Simulation summary

r2SCAN+D3(BJ) run on C6Cl6 in P21/c, +0.5% biaxial strain in the (100) plane finished: direction-averaged hole mass mh (harmonic mean) = 3.128 m_0, energy relative to the unstrained structure = 0.036 meV per atom, mean in-plane stress (negative in compression) = 0.067 GPa